{"formula": "Hf2Ti4HgC4Cl3", "sg": "P-3m1", "xc": "DFT-PBEsol", "cell volume V (28 atoms) [Å³]": 435.1, "volume per atom [Å³]": 15.54}
{"formula": "AsCuNa", "sg": "#194", "xc": "DFT-r2SCAN", "unit cell volume (Z = 2) [Å³]": 120.8, "volume per atom [Å³]": 20.14}
{"formula": "CoIrMo3W3", "sg": "#146", "xc": "DFT-PBE", "volume of the conventional unit cell (hexagonal axes) [Å³]": 366.1, "number of atoms in the cell": 24}
{"formula": "GaMn3Se8V", "sg": "#160", "xc": "DFT-r2SCAN", "volume of the unit cell (hexagonal axes, Z = 3) [Å³]": 870.1}
{"formula": "AgBiCu", "sg": "#1", "xc": "r²SCAN+rVV10", "unit-cell volume [Å³]": 1659, "number of formula units Z": 26}
{"formula": "Co8Pt", "sg": "#139", "xc": "DFT-r2SCAN", "volume of the conventional unit cell [Å³]": 206.1, "number of formula units Z": 2}
{"formula": "RbNb4O5F", "sg": "P4/mmm", "xc": "DFT-PBEsol", "volume of the conventional unit cell (11 atoms) [Å³]": 145.0}
{"formula": "Cl6MnTi", "sg": "#148", "xc": "DFT-PBEsol", "unit cell volume (hexagonal axes) [Å³]": 519.6, "number of atoms in the cell": 24}
{"formula": "C2TaW2", "sg": "#12", "xc": "DFT-PBEsol", "unit cell volume [Å³]": 117.6, "number of formula units Z": 2, "volume per atom [Å³]": 11.76}
{"formula": "MgSe6Zn5", "sg": "#25", "xc": "DFT-PBEsol", "unit cell volume [Å³]": 276.0, "number of formula units Z": 1}
{"formula": "CdO2Rb2", "sg": "#60", "xc": "DFT-PBEsol", "volume of the conventional unit cell [Å³]": 418.2, "number of atoms in the cell": 20, "volume per atom [Å³]": 20.91}
{"formula": "Be2CdHgTe4", "sg": "#121", "xc": "DFT-HSE06", "volume of the unit cell [Å³]": 452.9, "number of formula units Z": 2}
{"formula": "strontium zirconate (SrZrO3)", "sg": "#99", "xc": "r²SCAN+rVV10", "unit cell volume (Z = 1) [Å³]": 71.18}
{"formula": "CO2", "sg": "Pbcn", "xc": "optB88-vdW", "unit cell volume [Å³]": 165.8, "number of atoms in the cell": 12}
{"formula": "Cd2NTi2", "sg": "#164", "xc": "DFT-r2SCAN", "cell volume V (Z = 1) [Å³]": 77.35, "volume per atom [Å³]": 15.47}
{"formula": "Cu2Na2O11Si4", "sg": "#2", "xc": "r²SCAN+U", "cell volume V [Å³]": 262.0, "number of atoms in the cell": 19, "volume per atom [Å³]": 13.79}
{"formula": "alpha-SnO", "sg": "P4/nmm", "xc": "rev-vdW-DF2", "unit-cell volume (4 atoms) [Å³]": 71.65, "volume per atom [Å³]": 17.91}
{"formula": "indium vanadate-V", "xc": "DFT-r2SCAN", "volume of the unit cell [Å³]": 132.3, "number of atoms in the cell": 12}
{"formula": "cubic potassium chromium trifluoride", "xc": "DFT-PBEsol", "cell volume (5 atoms) [Å³]": 70.09}
{"formula": "ORb", "sg": "#71", "xc": "PET-OMAD-S (machine-learned potential)", "cell volume V [Å³]": 173.4, "number of atoms in the cell": 8}
{"formula": "TiMnIrNi", "sg": "Pmmm", "xc": "MACE-MPA-0 (machine-learned potential)", "remark": "not the ground state", "cell volume V [Å³]": 54.11, "number of atoms in the cell": 4}
{"formula": "rock-salt tantalum carbide", "sg": "#225", "xc": "HSE06+D3", "volume of the unit cell (8 atoms) [Å³]": 85.68, "volume per atom [Å³]": 10.71}
{"formula": "barium iridate (BaIrO3)", "sg": "#194", "xc": "DFT-r2SCAN", "unit cell volume [Å³]": 146.0, "number of atoms in the cell": 10}
{"formula": "stannite Cu2HgGeS4", "sg": "I-42m", "xc": "DFT-r2SCAN", "volume of the conventional unit cell [Å³]": 318.3, "number of formula units Z": 2}
{"formula": "Al5Mo3", "sg": "#123", "xc": "DFT-r2SCAN", "cell volume [Å³]": 120.6, "number of atoms in the cell": 8}
{"formula": "Li2Pt", "sg": "P6/mmm", "xc": "DFT-PBEsol", "unit-cell volume [Å³]": 39.35, "number of formula units Z": 1}
{"formula": "S6SeTeZn8", "sg": "#6", "xc": "r²SCAN+D3(BJ)-ATM", "unit cell volume [Å³]": 331.5, "number of formula units Z": 1, "volume per atom [Å³]": 20.72}
{"formula": "Nb7Ni", "sg": "#229", "xc": "PET-OMat-S (machine-learned potential)", "cell volume V (16 atoms) [Å³]": 278.5}
{"formula": "Heusler Cu2HoIn", "xc": "DFT-r2SCAN", "volume of the unit cell (Z = 4) [Å³]": 281.9}
{"formula": "Rh5Sn", "sg": "#65", "xc": "r²SCAN+rVV10", "unit cell volume (12 atoms) [Å³]": 173.7, "volume per atom [Å³]": 14.48}
{"formula": "AsMgNa2SbZn", "sg": "#25", "xc": "BLYP+D3", "unit-cell volume [Å³]": 144.1, "number of atoms in the cell": 6}
{"formula": "Hg6S3Se2Te", "sg": "#115", "xc": "DFT-PBEsol", "volume of the unit cell (Z = 1) [Å³]": 335.2, "volume per atom [Å³]": 27.93}